First-principles data

## Fr2TlFeO4 in I-4
r2SCAN+U results
valence-band hole effective mass within the ab plane: 9.2 m_e
hole eff. mass (c direction): 11 m_e